formula & symmetry & method & result \\
\hline
C10H8Cl4O6Pb & C2/c, #15 & r2SCAN+rVV10 & effective hole mass along a direction tilted 3° from the normal to the b–c plane 3.4 m₀; effective mass of holes at 3° to the c-axis 6.3 m₀; mh* along b 15 m₀ \\
TaPtGa & F-43m & PET-OMAD-S (machine-learned potential) & min. optical phonon freq. at Γ (imag. as negative) 175.6 cm^-1 \\